DFT results

- Fm-3m Co2MnSn(110) on F-43m AlAs(110): r2SCAN+rVV10 shortest distance across 2.34 Å, interface dipole 0.34 eV
- Pnnm OsP<sub>2</sub>(010) with an I4/mmm In(101) overlayer: r2SCAN+rVV10 shortest distance across 2.68 Å, interface dipole -1.08 eV
- P6<sub>3</sub>mc GaN(10-10) with a Pm-3m AuZn(100) overlayer: r2SCAN+rVV10 shortest distance across 1.96 Å, interface dipole -0.801 eV
- P4<sub>2</sub>/mnm MnO<sub>2</sub>(110) with a P-6m2 MoP(0001) overlayer: r2SCAN+rVV10 shortest distance across 1.89 Å, interface dipole -2.71 eV
- P4mm PbTiO<sub>3</sub>(100) with a Pm-3m LaCd(110) overlayer: r2SCAN+rVV10 shortest distance across 2.40 Å, interface dipole -0.22 eV
- Pnma TiB(101) on P63mc AlN(10-10): r2SCAN+rVV10 shortest distance across 2.14 Å, interface dipole 0.773 eV
- Pnnm FeP<sub>2</sub>(010) with a Pm-3n Nb<sub>3</sub>Sn(110) overlayer: r2SCAN+rVV10 shortest distance across 2.32 Å, interface dipole -1.49 eV
- I4/mmm Bi<sub>2</sub>O<sub>2</sub>Te(103) with a Pm-3m RuAl(110) overlayer: r2SCAN+rVV10 shortest distance across 1.80 Å, interface dipole 0.577 eV